We ran r2SCAN with HSE06 band edges on a bromine monovacancy in orthorhombic Ba(OH)Br [Pnma] (in the growth that favours it most) and found that its formation energy in the +1 charge state with the Fermi level at the valence band maximum is -2.69 eV, its formation energy in the 0 charge state with the Fermi level at the valence band maximum is 1.83 eV and its formation energy in the -1 charge state with the Fermi level at the valence band maximum is 7.23 eV.

When Ca3IrO6 [R-3] (at 300 K) is calculated with r2SCAN, the intragrain lattice thermal conductivity along a for a grain size of 100 nm is 4.5 W/(m K), the intragranular κ$_{lat}$ along the b axis (grain size 100 nm) is 4.5 W/(m K) and the intragranular κ$_{lat}$ along the c axis (grain size 100 nm) is 4.0 W/(m K).

We ran vdW-DF-cx on hexagonal Li$_{3}$Lu$_{3}$Zn$_{2}$Ag [P$\bar{6}$2m] (remark: doubtful: it includes the strain energy of another functional's geometry) and found that its E$_{f}$ is -0.14 eV per atom.

When orthorhombic LiSrAs [Pnma] is calculated with r2SCAN+rVV10, the reaction energy ΔE$_{rxn}$ for loss of As(s) is 3.65 eV per As atom.

We ran r2SCAN on CaMg5Se6 [C2/m] and found that its root mean square displacement (RMSD) of Ca along the crystallographic a axis at 298 K is 0.094 angstrom, its r.m.s. amplitude of vibration of calcium parallel to the b axis at 298 K is 0.093 angstrom, its r.m.s. amplitude of thermal vibration of Ca along the c-axis at T = 298 K is 0.094 angstrom, its root mean square displacement (RMSD) of Mg along the crystallographic a axis at 298 K is 0.110 angstrom, its r.m.s. amplitude of vibration of magnesium parallel to the b axis at 298 K is 0.110 angstrom and its r.m.s. amplitude of thermal vibration of Mg along the c-axis at T = 298 K is 0.110 angstrom.

When Pt8SiB2 [C2/m] is calculated with r2SCAN, the G is 45.2 GPa, the modulus of elasticity is 127 GPa, the Poisson's ratio is 0.40, the density is 17.1 g/cm^3, the bulk modulus under hydrostatic loading is 197 GPa and the universal anisotropy index A^U is 7.2.

When rhombohedral ordered Ba$_{0.8}$Ca$_{0.2}$Te [R$\bar{3}$m] (at 600 K) is calculated with r2SCAN+rVV10, the heat-carrier mean free path (median) is 11 nm, the median v$_{g}$ of heat-carrying phonons is 1.5 km/s and the median lifetime of heat-carrying phonons is 6.6 ps.

When p-type conduction in orthorhombic AgAlSeS [I2$_{1}$2$_{1}$2$_{1}$] is calculated with HSE06 + spin-orbit coupling, the maximum power factor per unit relaxation time (PF/τ) at room temperature is 26 ×10¹⁰ W/(m K² s), the maximum power factor per unit relaxation time (PF/τ) at 600 K is 36 ×10¹⁰ W/(m K² s) and the maximum power factor per unit relaxation time (PF/τ) at 900 K is 40 ×10¹⁰ W/(m K² s).

When niobium on the hafnium site in rutile HfO$_{2}$ is calculated with r2SCAN with HSE06 band edges, the unpaired-electron count n$_{unp}$ at a net charge of +1 is 0.00, the unpaired-electron count n$_{unp}$ at a net charge of 0 is 1, the unpaired-electron count n$_{unp}$ at a net charge of -1 is 2, the unpaired-electron count n$_{unp}$ at a net charge of -2 is 3 and the unpaired-electron count n$_{unp}$ at a net charge of -3 is 2.

When tetragonal WFe$_{5}$ [P4/mmm] is calculated with r2SCAN, the wavelength of the dip in reflectivity is 460 nm and the reflectance at the dip is 52 %.

When monoclinic HfTaSe$_{4}$ [P2/m] is calculated with r2SCAN+rVV10, the average atomic basin volume of hafnium from Bader analysis is 12.9 Å^3, the average atomic basin volume of tantalum from Bader analysis is 13.7 Å^3 and the average atomic basin volume of selenium from Bader analysis is 29.4 Å^3.

When tetragonal SrCuGa$_{3}$ [I4mm] is calculated with r2SCAN, the magnitude of e²qQ/h at the Cu site is 6.29 MHz and the highest-frequency Cu NQR line is 3.15 MHz.

When p-type conduction in tetragonal RuGa$_{3}$ [P4$_{2}$/mnm] is calculated with r2SCAN + spin-orbit coupling (remark: The undoped crystal's own electrons and holes change the coefficient by 10 μV/K or more up to 10¹⁸ per cm³ at 600 K and up to 10¹⁹ at 900 K, and the second set's often at heavier doping and lower temperature too. Those values hang on the gap, and on giving electrons and holes the same relaxation time. HSE06 gives these bands a gap of 0.80 eV), the maximum S²σ/τ at 600 K for abs(S) ≥ 100 μV/K is 26 ×10¹⁰ W/(m K² s).

We ran TASK on orthorhombic GaAlPAs [Pmm2] and found that its calculated direct band gap is 2.371 eV.

When hexagonal SmPdZn [P$\bar{6}$2m] is calculated with r2SCAN, the bulk modulus is 92 GPa.

We ran r2SCAN on rhombohedral LaY$_{3}$Al$_{4}$O$_{12}$ [R32] and found that its occupation n_5d per La atom is 1.2, its occupied La 5d band centre relative to the VBM is -2.70 eV, its occupation n_4f per La atom is 0.2, its occupied La 4f band centre relative to the VBM is -1.67 eV, its occupation n_4d per Y atom is 1.2 and its occupied Y 4d band centre relative to the VBM is -2.62 eV.

We ran PBEsol on MnFeNi6 [P4/mmm] and found that its electron-phonon coupling strength in the minority spin channel is 0.22 and its transport e-ph coupling strength of minority-spin electrons is 0.24.

When tetragonal SrPdAl$_{6}$ [P4/mmm] is calculated with r2SCAN (remark: metallic, and in good metals electrons carry most of the heat), the Pugh's ratio B/G is 1.69, the longitudinal elastic wave velocity (v$_{l}$) is 6.14 km/s, the v$_{t}$ is 3.53 km/s, the average sound velocity is 3.92 km/s, the characteristic Debye temperature Θ is 430 K and the minimum lattice thermal conductivity κ$_{min}$ is 1.0 W/(m K).

When triclinic Cu$_{2}$ZnSiS$_{2}$Se$_{2}$ [P1] is calculated with r2SCAN, the harmonic mean of the directional hole effective masses is 0.559 m₀.

We ran r2SCAN on triclinic Cs$_{2}$TlGe$_{3}$F$_{9}$ [P1] and found that its total magnetic moment per atom is 0.00 Bohr magnetons per atom.

When F on O's site in Ca2V2O7 [C2/m] (site 4i at 0.39 0 0.71) is calculated with r2SCAN with HSE06 band edges (remark: further charges may be stable), the free-to-bound emission linewidth at room temperature (hole capture in charge state 0) is 0.71 eV.

When MnTiS4 [P2/m] is calculated with r2SCAN+rVV10, the bulk modulus is 38 GPa.

We ran r2SCAN on triclinic K$_{2}$InGaS$_{4}$ [P1] (2 + 2 superlattice) and found that its atomic volume is 32.1 A^3/atom.

We ran r2SCAN+rVV10 on rhombohedral Tl$_{8}$SI$_{3}$Cl$_{3}$ [R$\bar{3}$m] and found that its principal component of the electric field gradient at the sulfur site is -0.81 ×10²¹ V/m², its electric field gradient asymmetry η at the sulfur nucleus is 0.00, its magnitude of e²qQ/h at the S site is 1.36 MHz, its highest-frequency S NQR line is 0.681 MHz, its principal component of the electric field gradient at the iodine site is 10.1 ×10²¹ V/m² and its electric field gradient asymmetry η at the iodine nucleus is 0.32.